Simulation summary

## Ti2Fe2Co7Au [Cm, no. 8], close pair
DFT-r2SCAN results
remark: doubtful
shortest distance between the two Au atoms: 2.627 Å